First-principles data

r²SCAN gives the tin silicide SnSi6 (P21/m) a conventional cell volume (Z = 10) of 1527 Å³.
r²SCAN predicts that Sc6CS3 (P21/c) has a conventional cell volume (20 atoms) of 354.8 Å³.
DFT-LDA gives rock-salt CdS a conventional cell volume (8 atoms) of 153.1 Å³.
DFT-LDA gives CsCl-type YIn a conventional cell volume of 48.92 Å³, a number of formula units Z of 1 and a volume per atom of 24.46 Å³.
GGA-PBEsol gives Ca2PH (P4/nmm) a conventional cell volume of 147.0 Å³ and a number of atoms in the cell of 8.
PET-OMat-S (machine-learned potential) gives Ti5V (Amm2) a conventional cell volume of 200.1 Å³ and a number of atoms in the cell of 12.
r²SCAN predicts that the hafnium indium carbide Hf4In3C2 (P63/mmc) has a conventional cell volume (18 atoms) of 334.6 Å³.
PET-OMAD-S (machine-learned potential) gives Zn5S2Te3 (R3m) a conventional cell volume (hexagonal axes) of 731.3 Å³, a number of formula units Z of 3 and a volume per atom of 24.38 Å³.
r²SCAN predicts that aragonite-type SrCO3 has a conventional cell volume of 258.4 Å³ and a number of atoms in the cell of 20.
HSE gives the tungsten molybdenum telluride WMoTe4 (P-6m2) a conventional cell volume (6 atoms) of 162.6 Å³ and a volume per atom of 27.10 Å³.
EAM (force field) predicts that the Pt-Ni compound PtNi6 (R-3) has a conventional cell volume (hexagonal axes, Z = 3) of 233.9 Å³.
revPBE+D3(BJ) gives the lithium zinc nitride LiZnN (P-43m) a conventional cell volume (12 atoms) of 116.2 Å³ and a volume per atom of 9.686 Å³.
HSE predicts that Cu2ZnSnSe2S2 (Cmm2) has a conventional cell volume of 347.9 Å³ and a number of formula units Z of 2.
r²SCAN predicts that the Ba-Mg-Ag compound Ba5MgAg4 (P4/mmm) has a conventional cell volume of 354.6 Å³, a number of formula units Z of 1 and a volume per atom of 35.46 Å³.
MACE-MPA-0 (machine-learned potential) gives CdIn2GeP4 (I-42m) a conventional cell volume of 398.2 Å³ and a number of formula units Z of 2.
GGA-PBEsol gives V3MoB4 (Pm) a conventional cell volume of 73.76 Å³, a number of formula units Z of 1 and a volume per atom of 9.220 Å³.